DFT results

When Hf₂Nb₂C₃ (R3̄m, rhombohedral) is calculated with r²SCAN, the volume of the unit cell (hexagonal axes) is 277.2 Å³ and the number of formula units Z is 3.

We ran MACE-MPA-0 (machine-learned potential) on CaMn2P2 (I4/mmm) and found that its unit-cell volume is 148.4 Å³, its number of atoms in the cell is 10 and its volume per atom is 14.84 Å³.

We ran PET-OMAD-S (machine-learned potential) on YZnGa (P-6m2) and found that its cell volume V (3 atoms) is 58.38 Å³.

We ran optB88-vdW on chalcopyrite copper gallium diselenide and found that its unit-cell volume is 372.0 Å³ and its number of formula units Z is 4.

When Cs₂CuAgPo₂ (P4̄m2, tetragonal) is calculated with r²SCAN, the cell volume is 220.9 Å³ and the number of atoms in the cell is 6.

We ran r²SCAN on BaGa₂Si₂O₈ (C2/c, monoclinic) and found that its volume of the conventional unit cell (Z = 8) is 1536 Å³.

When ZrHfGe₂Si₂ (C2, monoclinic) is calculated with r²SCAN, the cell volume V (12 atoms) is 204.2 Å³.

When Li₂AgCd (F4̄3m, cubic) is calculated with rev-vdW-DF2, the unit cell volume is 282.3 Å³ and the number of formula units Z is 4.

We ran PBE+U on Mn4Sn2O9F2 (C2/m) and found that its conventional cell volume is 403.9 Å³ and its number of formula units Z is 2.

We ran HSE12s on NiIn₂ (I4/mcm, tetragonal) and found that its conventional cell volume (Z = 4) is 222.2 Å³.

When La₂Rh (R3̄m, rhombohedral) is calculated with r²SCAN, the volume of the unit cell (hexagonal axes, Z = 3) is 289.7 Å³.

We ran PBEsol on Na₃BrI₂ (Imm2, orthorhombic) and found that its cell volume V (12 atoms) is 489.2 Å³.

We ran AM05 on brucite magnesium hydroxide (P3̄m1, trigonal) and found that its cell volume V is 40.60 Å³ and its number of formula units Z is 1.

We ran r2SCAN+rVV10 on RbInAl2Te5 (Cm) and found that its cell volume (18 atoms) is 641.2 Å³ and its volume per atom is 35.62 Å³.

When Ag₃Pd (Pm3̄m, cubic) is calculated with PBE, the volume of the unit cell (Z = 1) is 68.39 Å³ and the volume per atom is 17.10 Å³.

When CsLi₃TiS₄ (P1̄, triclinic) is calculated with HSEsol, the unit cell volume (Z = 4) is 801.0 Å³.

When titanium oxybromide (Pmmn, orthorhombic) is calculated with r2SCAN+rVV10, the unit cell volume (6 atoms) is 111.6 Å³.

We ran HSE06 on germanium disulfide (P2₁/c, monoclinic) and found that its volume of the conventional unit cell (48 atoms) is 1500 Å³ and its volume per atom is 31.24 Å³.

When ZrCd₂Sb (I4̄m2, tetragonal) is calculated with MS-PBEl, the cell volume is 174.7 Å³ and the number of atoms in the cell is 8.

When K2CaSnS4 (P2/m) is calculated with PET-OMat-S (machine-learned potential), the volume of the conventional unit cell (8 atoms) is 206.8 Å³.

We ran SevenNet-l3i5 (machine-learned potential) on Ti₆NiAs₂ (P6̄2m, hexagonal) and found that its volume of the conventional unit cell (9 atoms) is 143.0 Å³ and its volume per atom is 15.89 Å³.

When Ta12Ga3Ge (Fm-3) is calculated with MACE-MPA-0 (machine-learned potential), the volume of the unit cell is 1067 Å³ and the number of formula units Z is 4.

When Eu₃Pd₄P₄ (Pmmm, orthorhombic) is calculated with r²SCAN, the volume of the conventional unit cell is 208.7 Å³ and the number of formula units Z is 1.

We ran r2SCAN+rVV10 on Mn2As5P3 (P1) and found that its unit cell volume is 165.4 Å³ and its number of atoms in the cell is 10.

We ran HSE06 on Nd2Ti2O5S2 (I4/mmm) and found that its volume of the unit cell (22 atoms) is 341.2 Å³.

When Zn₇HgSe₂Te₄S₂ (P1, triclinic) is calculated with Stillinger-Weber (force field), the volume of the unit cell is 407.7 Å³ and the number of atoms in the cell is 16.

We ran r²SCAN on RuSb₄ (C2/m, monoclinic) and found that its unit cell volume is 265.6 Å³ and its number of formula units Z is 2.

We ran PET-OMAD-S (machine-learned potential) on HgPb₃S₃Se (Pmmm, orthorhombic) and found that its unit cell volume (Z = 1) is 200.0 Å³.

We ran r²SCAN on Mn2Rh3Si (Cmmm) and found that its unit cell volume (24 atoms) is 324.0 Å³.

When wurtzite ZnO (P63mc) is calculated with RPBE+D3, the unit cell volume (Z = 2) is 49.87 Å³.

When CsPt2Ag3 (P6/mmm) is calculated with PBE, the volume of the conventional unit cell is 136.4 Å³, the number of formula units Z is 1 and the volume per atom is 22.74 Å³.

We ran LAK on PtRhNiAl₃ (P3m1, trigonal) and found that its cell volume (6 atoms) is 80.92 Å³.